Calculated properties

We ran AM05 on tetragonal Mn<sub>2</sub>Hf<sub>2</sub>CSi<sub>2</sub> in I4/mmm, No. 139 (spin polarization neglected) (remark: doubtful: it includes the strain energy of another functional's geometry) and found that its energy difference ΔE with respect to the ferromagnetically initialised state is 30.21 meV per Mn atom.